DFT results

| Formula | Space group | Case | Theory | Remark | Total energy with respect to the ferromagnetically initialised solution [meV per Co atom] |
|---|---|---|---|---|---|
| NbAl2Co | No. 139 | opposite spins on successive (001) layers | rMS-RPBEl | doubtful: it includes the strain energy of another functional's geometry | -60.89 |